* P4/nmm ZrSiS(001) on P3221 SiO2(01-11): r²SCAN+rVV10 shortest distance across 2.10 Å